Compound; Space group; Case; Theory; Result
Mo1 Sc1; P4/nmm, tetragonal; -; a learned potential, harmonic, on a structure that the potential relaxed and DFT didn't; "ratio of the lowest phonon gap's upper edge to its lower (1 if there is no gap) by a learned potential 1; zero-point energy by a learned potential 35.7 meV per atom; vibrational entropy at 298 K by a learned potential 58.0 J/(mol K)"
SiSeS; P21/c; -; a learned potential, harmonic, on a structure that the potential relaxed and DFT didn't; "ratio of the lowest phonon gap's upper edge to its lower (1 if there is no gap) by a learned potential 1.26; zero-point energy by a learned potential 50.0 meV per atom; vibrational entropy at 298 K by a learned potential 84.0 J/(mol K)"
Mg3SbP; P63cm; -; PET-MAD, harmonic, on a structure that the potential relaxed and DFT didn't; "ratio of the lowest phonon gap's upper edge to its lower (1 if there is no gap) by a learned potential 1.11; zero-point energy by a learned potential 36.9 meV per atom; vibrational entropy at 298 K by a learned potential 154.5 J/(mol K)"
Zr2Co2In; P4/mbm; -; a learned potential, harmonic, on a structure that the potential relaxed and DFT didn't; "ratio of the lowest phonon gap's upper edge to its lower (1 if there is no gap) by a learned potential 1.04; zero-point energy by a learned potential 27.1 meV per atom; vibrational entropy at 298 K by a learned potential 177.5 J/(mol K)"
F8 Mo1 V1; P2_1/c, monoclinic; -; PET-OMat, harmonic, on a structure that the potential relaxed and DFT didn't; "ratio of the lowest phonon gap's upper edge to its lower (1 if there is no gap) by a learned potential 1; zero-point energy by a learned potential 52.5 meV per atom; vibrational entropy at 298 K by a learned potential 276 J/(mol K)"
Hf1 Si6; Cmcm, orthorhombic; -; PET-MAD, harmonic, on a structure that the potential relaxed and DFT didn't; "ratio of the lowest phonon gap's upper edge to its lower (1 if there is no gap) by a learned potential 1; zero-point energy by a learned potential 54.3 meV per atom; vibrational entropy at 298 K by a learned potential 161.7 J/(mol K)"
Ca2 In2 N4 Sr1; P2_1/m, monoclinic; -; PET-OMat, harmonic, on a structure that the potential relaxed and DFT didn't; "ratio of the lowest phonon gap's upper edge to its lower (1 if there is no gap) by a learned potential 2.87; zero-point energy by a learned potential 50.0 meV per atom; vibrational entropy at 298 K by a learned potential 243.9 J/(mol K)"
Be2 C3 Ti2; R-3m, rhombohedral; -; a learned potential, harmonic, on a structure that the potential relaxed and DFT didn't; "ratio of the lowest phonon gap's upper edge to its lower (1 if there is no gap) by a learned potential 1.01; zero-point energy by a learned potential 97.7 meV per atom; vibrational entropy at 298 K by a learned potential 67.2 J/(mol K)"
N3 Sc1 Ti2; P-3m1, trigonal; element: Ti; a learned potential, harmonic, on a structure that the potential relaxed and DFT didn't; "ratio of the lowest phonon gap's upper edge to its lower (1 if there is no gap) by a learned potential 1.16; zero-point energy by a learned potential 76.9 meV per atom; vibrational entropy at 298 K by a learned potential 82.8 J/(mol K); mean frequency of Ti's vibrations by a learned potential 274 cm⁻¹; root-mean-square displacement of Ti along one axis at 298 K by a learned potential 0.054 Å"
Hf3In2Ga; P4/mmm; -; PET-MAD, harmonic, on a structure that the potential relaxed and DFT didn't; "ratio of the lowest phonon gap's upper edge to its lower (1 if there is no gap) by a learned potential 1; zero-point energy by a learned potential 21.8 meV per atom; vibrational entropy at 298 K by a learned potential 247.8 J/(mol K)"
Cu1 O6 Ta2; P2_1/c, monoclinic; element: Cu; a learned potential, harmonic, on a structure that the potential relaxed and DFT didn't; "ratio of the lowest phonon gap's upper edge to its lower (1 if there is no gap) by a learned potential 1; zero-point energy by a learned potential 67.6 meV per atom; vibrational entropy at 298 K by a learned potential 181.8 J/(mol K); mean frequency of Cu's vibrations by a learned potential 190 cm⁻¹"
N4 Si1 Zr2; Pmma, orthorhombic; -; PET-MAD, harmonic, on a structure that the potential relaxed and DFT didn't; "ratio of the lowest phonon gap's upper edge to its lower (1 if there is no gap) by a learned potential 1; zero-point energy by a learned potential 80.5 meV per atom; vibrational entropy at 298 K by a learned potential 105.0 J/(mol K)"